Calculated properties

Crystal	Symmetry	Theory	R2SCAN gap without the coupling [eV]
NaAgSrBr4	Imma	DFT-r2SCAN	3.42
Sr3TeO4I2	Amm2	DFT-r2SCAN	3.63
C6H18Cl2N6Pt	P21/c	DFT-r2SCAN	3.06
monoclinic Rb4SnSiS6	Cm, No. 8	DFT-r2SCAN	2.79
RbPdVS4	I4/mcm	DFT-r2SCAN	1.39
YIn3Se6	P21/m	DFT-r2SCAN	0.73
rhombohedral Ba3BeZr6Cl18	R-3c, No. 167	DFT-r2SCAN	1.21
orthorhombic CsU2O4F5	Cmcm, No. 63	DFT-r2SCAN	2.80